Task: estimate the r²SCAN result for Ta3Pb2RbO10 (P4/mmm, No. 123).
Answer: cell volume (16 atoms) 238.2 Å³

Task: estimate the HSE06+D3(BJ) result for 1T-NbSe2.
Answer: volume of the unit cell (Z = 1) 59.68 Å³